DFT results

r2SCAN meta-GGA predicts that La2Pd3P [Fmmm] has a nearest-neighbour bond length d(Pd–P) of 2.39 Å and a nearest-neighbour bond length d(La–Pd) of 3.14 Å.

r2SCAN meta-GGA gives Cs2ZnRu(CN)6 [Fm-3m] a nearest-neighbour bond length d(C–N) of 1.17 Å, a nearest-neighbour bond length d(Ru–C) of 2.01 Å, a nearest-neighbour bond length d(Zn–N) of 2.12 Å and a nearest-neighbour bond length d(Cs–N) of 3.79 Å.

r2SCAN meta-GGA gives SrNi2Al5 [Immm] a nearest-neighbour bond length d(Ni–Al) of 2.27 Å and a nearest-neighbour bond length d(Sr–Ni) of 3.31 Å.

r2SCAN meta-GGA gives HfGa3 [I4/mmm] a nearest-neighbour spacing d(Ga–Ga) of 2.78 Å and a nearest-neighbour bond length d(Hf–Ga) of 2.78 Å.

r²SCAN+rVV10 gives C6H4O4N2·2H2O [P-1] a nearest-neighbour bond length d(H–O) of 0.97 Å, a nearest-neighbour bond length d(C–H) of 1.08 Å, a nearest-neighbour bond length d(C–O) of 1.23 Å and a nearest-neighbour bond length d(C–N) of 1.33 Å.

r2SCAN meta-GGA predicts that Zr6Fe2Pd [Immm] has a nearest-neighbour spacing d(Fe–Fe) of 2.18 Å, a nearest-neighbour bond length d(Zr–Fe) of 2.55 Å and a nearest-neighbour bond length d(Zr–Pd) of 2.80 Å.

r²SCAN+rVV10 gives Ra3MnN3 [P63/m] a nearest-neighbour bond length d(Mn–N) of 1.71 Å and a nearest-neighbour bond length d(Ra–N) of 2.90 Å.

r²SCAN+rVV10 predicts that Fe(SO4)2 [C2/m] has a nearest-neighbour bond length d(S–O) of 1.43 Å and a nearest-neighbour bond length d(Fe–O) of 1.91 Å.